Simulation summary

[r²SCAN + SOC] O7Si2SrZr (space group P2_1/c, No. 14), holes (remark: The holes are so heavy that they may hop rather than move in bands, which the calculation assumes): thermoelectric power at room temperature and a carrier density of 1e+18 cm⁻³ = 682 μV/K, thermoelectric power at room temperature and a carrier density of 1e+19 cm⁻³ = 484 μV/K, thermoelectric power at room temperature and a carrier density of 1e+20 cm⁻³ = 286 μV/K